Compound & Symmetry & Functional & Theoretical VBM–CBM gap [eV] \\
\hline
La$_3$Cr$_2$CmV$_2$O$_{12}$ & Pmm2 & HSE06 & 2.44 \\